DFT results

hexagonal In3Ca (P63/mmc, no. 194) / r2SCAN meta-GGA / mean atoms-in-molecules (AIM) charge on Ca 1.32 e / mean atoms-in-molecules (AIM) charge on In -0.44 e
rhombohedral HfSc3Ag3Te8 (R-3m, no. 166) / r2SCAN+rVV10 / mean atoms-in-molecules (AIM) charge on Ag 0.32 e / mean atoms-in-molecules (AIM) charge on Sc 1.68 e / mean atoms-in-molecules (AIM) charge on Hf 1.89 e / mean atoms-in-molecules (AIM) charge on Te -0.99 e
monoclinic Cs2SiPo3 (C2/m, no. 12) / r2SCAN+rVV10 / mean atoms-in-molecules (AIM) charge on Cs 0.76 e / mean atoms-in-molecules (AIM) charge on Si 0.49 e / mean atoms-in-molecules (AIM) charge on Po -0.67 e
monoclinic TcNaF5 (C2/c, no. 15) / r2SCAN meta-GGA / mean atoms-in-molecules (AIM) charge on Na 0.92 e / mean atoms-in-molecules (AIM) charge on Tc 2.44 e / mean atoms-in-molecules (AIM) charge on F -0.67 e
Rb2HfBr2Cl4 (I4/mmm) / r2SCAN+rVV10 / mean atoms-in-molecules (AIM) charge on Rb 0.88 e / mean atoms-in-molecules (AIM) charge on Hf 2.44 e / mean atoms-in-molecules (AIM) charge on Br -0.67 e / mean atoms-in-molecules (AIM) charge on Cl -0.71 e
rhombohedral Pu3AgK4Se8 (R-3m, no. 166) / r2SCAN+rVV10 / mean atoms-in-molecules (AIM) charge on K 0.79 e / mean atoms-in-molecules (AIM) charge on Ag 0.44 e / mean atoms-in-molecules (AIM) charge on Pu 1.81 e / mean atoms-in-molecules (AIM) charge on Se -1.13 e
tetragonal SnPtCoO6 (P42nm, no. 102) / r2SCAN+U / mean atoms-in-molecules (AIM) charge on Co 1.79 e / mean atoms-in-molecules (AIM) charge on Pt 1.89 e / mean atoms-in-molecules (AIM) charge on Sn 2.59 e / mean atoms-in-molecules (AIM) charge on O -1.04 e
tetragonal Ir4HfY2Ge3 (P-4m2, no. 115) / r2SCAN meta-GGA / mean atoms-in-molecules (AIM) charge on Y 1.82 e / mean atoms-in-molecules (AIM) charge on Hf 1.62 e / mean atoms-in-molecules (AIM) charge on Ir -1.37 e / mean atoms-in-molecules (AIM) charge on Ge 0.07 e
La4Ni3Bi8 (P-4m2) / r2SCAN+rVV10 / mean atoms-in-molecules (AIM) charge on La 1.47 e / mean atoms-in-molecules (AIM) charge on Ni -0.38 e / mean atoms-in-molecules (AIM) charge on Bi -0.59 e
orthorhombic PdNi2 (Pnma, no. 62) / r2SCAN meta-GGA / mean atoms-in-molecules (AIM) charge on Ni 0.15 e / mean atoms-in-molecules (AIM) charge on Pd -0.31 e
tetragonal Bi5LiNa4 (P4/mmm, no. 123) / r2SCAN+rVV10 / mean atoms-in-molecules (AIM) charge on Na 0.81 e / mean atoms-in-molecules (AIM) charge on Li 0.88 e / mean atoms-in-molecules (AIM) charge on Bi -0.82 e
tetragonal CrZr5Sb2 (I4/mcm, no. 140) / r2SCAN meta-GGA / mean atoms-in-molecules (AIM) charge on Zr 0.96 e / mean atoms-in-molecules (AIM) charge on Cr -1.36 e / mean atoms-in-molecules (AIM) charge on Sb -1.72 e
Pd5Pt6In (Immm) / r2SCAN meta-GGA / mean atoms-in-molecules (AIM) charge on Pd 0.08 e / mean atoms-in-molecules (AIM) charge on Pt -0.25 e / mean atoms-in-molecules (AIM) charge on In 1.09 e
monoclinic BiGaAu2 (C2/m, no. 12) / r2SCAN meta-GGA / mean atoms-in-molecules (AIM) charge on Au -0.63 e / mean atoms-in-molecules (AIM) charge on Ga 0.66 e / mean atoms-in-molecules (AIM) charge on Bi 0.59 e
monoclinic SnP4 (P21/c, no. 14) / r2SCAN meta-GGA / mean atoms-in-molecules (AIM) charge on Sn 0.84 e / mean atoms-in-molecules (AIM) charge on P -0.21 e
rhombohedral Bi2Ag3Cs3 (R-3m, no. 166) / r2SCAN+rVV10 / mean atoms-in-molecules (AIM) charge on Cs 0.70 e / mean atoms-in-molecules (AIM) charge on Ag -0.23 e / mean atoms-in-molecules (AIM) charge on Bi -0.71 e
orthorhombic Ni3K2Se4 (Fddd, no. 70) / r2SCAN meta-GGA / mean atoms-in-molecules (AIM) charge on K 0.82 e / mean atoms-in-molecules (AIM) charge on Ni 0.31 e / mean atoms-in-molecules (AIM) charge on Se -0.64 e
hexagonal GaPdHf (P-62m, no. 189) / r2SCAN meta-GGA / mean atoms-in-molecules (AIM) charge on Hf 1.71 e / mean atoms-in-molecules (AIM) charge on Pd -1.53 e / mean atoms-in-molecules (AIM) charge on Ga -0.18 e
rhombohedral CsKB2H8 (R-3m, no. 166) / r2SCAN meta-GGA / mean atoms-in-molecules (AIM) charge on Cs 0.86 e / mean atoms-in-molecules (AIM) charge on K 0.87 e / mean atoms-in-molecules (AIM) charge on B 1.80 e / mean atoms-in-molecules (AIM) charge on H -0.67 e
tetragonal Zn3IrSr (P4/nmm, no. 129) / r2SCAN meta-GGA / mean atoms-in-molecules (AIM) charge on Sr 1.41 e / mean atoms-in-molecules (AIM) charge on Ir -1.49 e / mean atoms-in-molecules (AIM) charge on Zn 0.03 e
NaBr·H2O (Pmma) / r2SCAN+rVV10 / mean atoms-in-molecules (AIM) charge on Na 0.88 e / mean atoms-in-molecules (AIM) charge on O -1.26 e / mean atoms-in-molecules (AIM) charge on H 0.60 e / mean atoms-in-molecules (AIM) charge on Br -0.81 e
Nb2V3Al (P63/mmc) / r2SCAN meta-GGA / mean atoms-in-molecules (AIM) charge on Nb 0.34 e / mean atoms-in-molecules (AIM) charge on V -0.14 e / mean atoms-in-molecules (AIM) charge on Al -0.26 e
KZn(HSO4)(SO4)·2H2O (P1) / r2SCAN meta-GGA / mean atoms-in-molecules (AIM) charge on K 0.91 e / mean atoms-in-molecules (AIM) charge on Zn 1.48 e / mean atoms-in-molecules (AIM) charge on H 0.65 e / mean atoms-in-molecules (AIM) charge on S 4.07 e / mean atoms-in-molecules (AIM) charge on O -1.38 e
tetragonal WNb2Ta (P4/mmm, no. 123) / r2SCAN meta-GGA / mean atoms-in-molecules (AIM) charge on Ta -0.06 e / mean atoms-in-molecules (AIM) charge on Nb 0.40 e / mean atoms-in-molecules (AIM) charge on W -0.75 e
rhombohedral Ga2KCsBr8 (R-3, no. 148) / r2SCAN+rVV10 / mean atoms-in-molecules (AIM) charge on Cs 0.87 e / mean atoms-in-molecules (AIM) charge on K 0.86 e / mean atoms-in-molecules (AIM) charge on Ga 1.41 e / mean atoms-in-molecules (AIM) charge on Br -0.57 e
FeIr2 (Cmcm) / r2SCAN meta-GGA / mean atoms-in-molecules (AIM) charge on Fe 0.74 e / mean atoms-in-molecules (AIM) charge on Ir -0.37 e
monoclinic TaMnLaSrO6 (Pc, no. 7) / r2SCAN+U / mean atoms-in-molecules (AIM) charge on Sr 1.62 e / mean atoms-in-molecules (AIM) charge on La 2.16 e / mean atoms-in-molecules (AIM) charge on Mn 1.54 e / mean atoms-in-molecules (AIM) charge on Ta 2.96 e / mean atoms-in-molecules (AIM) charge on O -1.38 e
orthorhombic AuLaSrTe3 (Cmcm, no. 63) / r2SCAN+rVV10 / mean atoms-in-molecules (AIM) charge on Sr 1.50 e / mean atoms-in-molecules (AIM) charge on La 1.73 e / mean atoms-in-molecules (AIM) charge on Au -0.45 e / mean atoms-in-molecules (AIM) charge on Te -0.93 e
monoclinic AuPd3Te8 (C2/m, no. 12) / r2SCAN+rVV10 / mean atoms-in-molecules (AIM) charge on Pd -0.16 e / mean atoms-in-molecules (AIM) charge on Au -0.30 e / mean atoms-in-molecules (AIM) charge on Te 0.10 e
hexagonal Ni3Zr7 (P63mc, no. 186) / r2SCAN meta-GGA / mean atoms-in-molecules (AIM) charge on Zr 0.89 e / mean atoms-in-molecules (AIM) charge on Ni -2.08 e
rhombohedral Cu2Pd7Ca3 (R-3m, no. 166) / r2SCAN meta-GGA / mean atoms-in-molecules (AIM) charge on Ca 1.41 e / mean atoms-in-molecules (AIM) charge on Pd -0.61 e / mean atoms-in-molecules (AIM) charge on Cu 0.02 e
monoclinic GaFe2BiO6 (C2/c, no. 15) / r2SCAN+U / mean atoms-in-molecules (AIM) charge on Bi 2.01 e / mean atoms-in-molecules (AIM) charge on Fe 1.88 e / mean atoms-in-molecules (AIM) charge on Ga 1.91 e / mean atoms-in-molecules (AIM) charge on O -1.28 e